Computed values

Compound & Space group & System & Functional & Result & measured \\
\hline
ordered Ti$_{0.5}$Zr$_{0.5}$O$_{2}$ & C2/m, #12 & +3% strain along [001], no Poisson relaxation & DFT (PBEsol) & strong optical absorption onset E$_{onset}$ at 10 μm⁻¹ 3.424 eV; reflectance R at λ = 589 nm 18.00 %; 589 nm refractive index 2.474; k at 589 nm 0.000; 193 nm refractive index 2.008; k at 193 nm 1.093 & Ti0.5Zr0.5O2 (Pbcn): refractive index 2.2 (film, at 500 nm) \\
α-quartz silicon(IV) oxide & P3$_{2}$21, #154 & [11$\bar{2}$0]–[0001] shear strain: +3.6% & HLE17 & strong optical absorption onset E$_{onset}$ at 10 μm⁻¹ 8.916 eV; reflectance R at λ = 589 nm 3.632 %; 589 nm refractive index 1.471; k at 589 nm 0.000; 193 nm refractive index 1.573; k at 193 nm 0.000 & unstrained SiO2 (quartz, P3121): refractive index 1.55 (rounded) \\
AuAl$_{3}$In$_{2}$Se$_{8}$ & P$\bar{4}$, #81 & keeping the AgAl$_{3}$In$_{2}$Se$_{8}$ lattice & HLE16 & strong optical absorption onset E$_{onset}$ at 10 μm⁻¹ 2.921 eV; reflectance R at λ = 589 nm 19.93 %; 589 nm refractive index 2.605; k at 589 nm 0.133; 193 nm refractive index 2.337; k at 193 nm 1.420 & - \\
AgGaSeSO$_{8}$ & Cm, #8 & - & DFT (r2SCAN) & strong optical absorption onset E$_{onset}$ at 10 μm⁻¹ 5.076 eV; reflectance R at λ = 589 nm 8.685 %; 589 nm refractive index 1.836; k at 589 nm 0.000; 193 nm refractive index 1.998; k at 193 nm 0.371 & - \\
InGa3AsSb3 & Amm2 & - & DFT (r2SCAN) & strong optical absorption onset E$_{onset}$ at 10 μm⁻¹ 1.541 eV; reflectance R at λ = 589 nm 42.04 %; 589 nm refractive index 4.204; 193 nm refractive index 0.874; k at 193 nm 2.362 & - \\